DFT results

At the PET-OMat-S (machine-learned potential) level, Ca3LaRh4Sn8 (space group Cm) shows a cell volume of 741.4 Å³ and a number of atoms in the cell of 32.

According to HSE06 hybrid DFT, NaLa23V7O44(PO4) (space group P1) has a cell volume of 1270 Å³, a number of formula units Z of 1 and a volume per atom of 15.88 Å³.